Simulation summary

compound & symmetry & system & method & remark & result \\
\hline
1L-WS2/1L-BiOI & - & - & r2SCAN+rVV10 with HSE06 band edges & - & CBM of WS2 relative to BiOI 0.967 eV \\
Al4AuRhY2 & No. 38 & - & r2SCAN & - & volume-normalised absorption cross-section of a small spherical particle in water over 400–700 nm 17 μm²/μm³; volume-normalised absorption cross-section of a small spherical particle in water over 700–1350 nm 5.2 μm²/μm³ \\
RbNa2SbCl6 & R3 & - & r2SCAN+rVV10 & - & nearest-neighbour Sb–Cl distance 2.60 Å; nearest-neighbour Na–Cl distance 2.70 Å; nearest-neighbour Rb–Cl distance 3.17 Å \\
CdAg2Rb3Cl9 & No. 164 & - & r2SCAN+rVV10 & - & ρλ figure of merit along the worst transport axis 87.7 ×10⁻¹⁶ Ω m² \\
CaCu4Ga & Cmmm & - & r2SCAN & - & elastic stiffness constant C11 145 GPa; elastic stiffness constant C12 59.2 GPa; elastic stiffness constant C13 75.2 GPa; elastic stiffness constant C22 156 GPa; elastic stiffness constant C23 75.9 GPa; elastic stiffness constant C33 184 GPa \\
Sr2NpO4 & Pbam & - & r2SCAN+U & - & absolute value of the spin moment μ_S at the Np site (SOC included) 2.45 μ_B; net μ_spin (SOC) 2.87 μB per formula unit \\
AlGa2PdSc3Ge2 & No. 38 & - & r2SCAN & - & PDOS(E_F) of germanium 4p orbitals per eV per atom of Ge 0.13 \\
Ag3Ni2Sc3 & No. 189 & - & r2SCAN & - & hyperbolic window width 0.00 eV; mean ε2 over 800–2500 nm (interband only, no Drude term) 36 \\
Ba2HFI2 & P-4m2 & on the lattice of Ba2HFBr2 & r2SCAN & without LO-TO splitting & highest Γ-point phonon frequency 844 cm^-1 \\
DyNbO4 & I41/a & - & PBE0 & 4f moments left out & magnetic moment 0.00 μB per atom \\
Nb3C2 & No. 167 & - & r2SCAN & - & elastic stiffness constant C11 440 GPa; elastic stiffness constant C12 175 GPa; elastic stiffness constant C13 181 GPa; elastic stiffness constant C33 447 GPa; elastic stiffness constant C44 131 GPa; elastic stiffness constant C14 -3.3 GPa \\
BaSiTeO6 & No. 149 & - & r2SCAN & - & formation energy -2.29 eV per atom \\
MnCd2CsBr8 & No. 2 & - & r2SCAN+U+rVV10 & - & energy above the hull (EAH) 93 meV atom⁻¹; mass per unit volume 4.58 g cm⁻³ \\
Cu2KSe2 & No. 139 & - & r2SCAN & - & phonon cutoff energy 25 meV \\
Sc2Pt3Zn2 & C2/m & - & r2SCAN & metallic, and in good metals electrons carry most of the heat & bulk/shear modulus ratio 3.07; longitudinal speed of sound 3.89 km/s; transverse sound velocity 1.86 km/s; average sound speed v_avg 2.09 km/s; characteristic Debye temperature Θ 243 K; minimum lattice thermal conductivity 0.64 W/m·K \\
NbB2/AlGaAs2(001) stack & - & - & r2SCAN with HSE06 band edges & this method failed a lab check: a barrier's change between two contacts on one III–V crystal; this method failed a lab check: a barrier's change between two nitrides or other such compounds on Si or Ge & electron barrier height 0.78 eV; hole barrier height 0.96 eV \\